Simulation summary

According to DFT-r2SCAN, Sc5RhPd2 (Pbam) has a wavelength (dip in reflectance) of 420 nm and a reflectance (dip in reflectance) of 40 %. At the r²SCAN+rVV10 level, Fm-3m Rh(111) on P-4m2 InGaP2(100) [zincblende (110)] (remark: this method failed a lab check: work of separation) shows a work of separation of 3.06 J/m². According to HISS, MnAu5 (Cmmm) has a density of states within about 0.2 eV of the Fermi level of 0.255 states/eV per atom, a spin polarisation near the Fermi level of -12.62 % and a largest spin moment on one atom of 4.681 μB. According to DFT-HSE06, a random alloy of Ag1.25Cu0.75CdSiS4 (Pmn21) has a calculated band gap with spin-orbit coupling of 2.21 eV and a calculated gap bowing of 0.15 eV. According to DFT-r2SCAN, orthorhombic LiPd3Ga (Cmcm) has a colour CIELAB (L*) of 79, a colour CIELAB (a*) of 3, a colour CIELAB (b*) of 4 and a colour CIELAB (C*) of 5. At the DFT-r2SCAN level, tetragonal Sr2Pd4ZnAs3 (P-4m2) shows an electrons per atom (filled shells, As 4p) of 4.0 and a band centre from the Fermi level (filled shells, As 4p) of -3.56 eV. At the r²SCANh level, cubic Zn2W3O8 (P2_13) shows a volume of 11.6 Å³ per atom. At the DFT-r2SCAN level, rhombohedral Ba2Mg17 (R-3m) shows a formation energy of -0.07 eV per atom. According to SevenNet-0 (machine-learned potential), monoclinic Sc3Au2Zn2Ge2 (Cm) (remark: without LO-TO splitting) has a highest zone-center phonon of 221 cm⁻¹. According to HSE06 + SOC, hole transport in monoclinic MgAlO(PO4) (P2_1/c) has a Seebeck coefficient at 900 K (doping 1e+18 per cm³) of 838 μV/K, a Seebeck coefficient at 900 K (doping 1e+19 per cm³) of 639 μV/K, a Seebeck coefficient at 900 K (doping 1e+20 per cm³) of 441 μV/K and a Seebeck coefficient at 900 K (doping 1e+21 per cm³) of 243 μV/K. According to HSE06 + SOC, conduction-band electrons in melilite-type Ba2MgGe2O7 has a highest power factor over relaxation time (300 K) of 2.7 ×10¹⁰ W/(m K² s), a highest power factor over relaxation time (600 K) of 7.3 ×10¹⁰ W/(m K² s) and a highest power factor over relaxation time (900 K) of 13 ×10¹⁰ W/(m K² s). At the the RPA on formation and cohesion (on r²SCAN's orbitals) level, Ag2HgSiTe4 (I-42m) shows a formation energy by the RPA of -0.11 eV per atom and a cohesive energy by the RPA of 2.52 eV per atom.